Ca6InGa2 (space group Immm) / r²SCAN / Js 0.016 T / spin polarization at the Fermi level 27 %
Fe2AgGa3 (space group P4/mmm), spins ferromagnetic / LDA / DOS within ~0.4 eV of EF 0.856 states/eV per atom / spin polarization near the Fermi level -25.48 % / largest atomic spin magnetic moment 0.365 μ_B